MS2 run on Ba2Sc2O5 in #123, P = 9 GPa (remark: doubtful) finished: harmonic average of the effective mass of holes over crystal directions = 1.083 m0
r2SCAN+rVV10 run on C6H10O in #19 finished: average net Bader charge per C atom = 0.17 e, average net Bader charge per H atom = 0.02 e, average net Bader charge per O atom = -1.22 e
DFT-r2SCAN run on LaRhPN in P4/nmm finished: elastic shear modulus = 85.7 GPa, tensile modulus = 220 GPa, Poisson ratio = 0.28, crystallographic density D_x = 7.53 g/cm^3, bulk modulus = 165 GPa, universal anisotropy index A^U = 0.20
LDA (VWN) run on La3RhIn4 in Im-3m finished: average DOS within approximately ±0.4 eV of the Fermi level = 1.128 states/eV per atom
rev-vdW-DF2 run on Cd2HgTe3 in #9, Pb_Hg, 1 of 6 replaced (remark: doubtful: it includes the strain energy of another functional's geometry) finished: substitutional energy = -0.03 eV
DFT-HSE06 run on InHCl4 in C2/c (remark: The exfoliation energy lies outside the usual range, so it may be wrong) finished: calculated monolayer band gap = 5.22 eV
DFT-r2SCAN run on Mg2InGa8 in #123 finished: elastic shear modulus = 13.9 GPa, tensile modulus = 38.5 GPa, Poisson ratio = 0.38, crystallographic density D_x = 5.67 g/cm^3, bulk modulus = 54.4 GPa, universal anisotropy index A^U = 1.8
DFT-PBEsol run on Fe5Co6In in Immm, -0.8% biaxial strain in the (001) plane finished: mean atomic volume = 11.5 Å3/atom
PBEsol+SOC run on V3O4 in #139 (remark: doubtful) finished: calculated band gap = 0.00 eV
r2SCAN+U+rVV10 and HSE06 run on CsFeCl4 in #62 finished: high-frequency dielectric constant = 2.76, index of refraction = 1.66, refractive index anisotropy (Δn) = 0.004, below-gap reflectance = 0.062, electronic contribution to the polarizability = 16.7 Å³ per formula unit, maximum polar-mode LO frequency ω_LO = 415 1/cm
DFT-PBEsol run on wurtzite CdSe in P63mc finished: electron band mass = 0.05 m0; vs experimental value: electron mass 0.13 m_e (at Γ)
DFT-r2SCAN run on YbCuSb in #194 finished: DOS at the Fermi level = 0.25 per eV per atom